Computed values

| Crystal | Theory | Remark | Allen–Feldman (AF) thermal conductivity at T = 300 K [W m-1 K-1] | α(300 K) [mm²/s] |
|---|---|---|---|---|
| non-crystalline Al18.6Si7.4Hf6.7La4.5O62.8 | r2SCAN+rVV10 | a learned potential made the glass; this method failed its lab check; its conductivities tend to be low | 0.869 | 0.375 |
| amorphous Sn79Ge16Ga5 oxide | r2SCAN+rVV10 | a learned potential made the glass; this method failed its lab check; its conductivities tend to be low | 0.772 | 0.318 |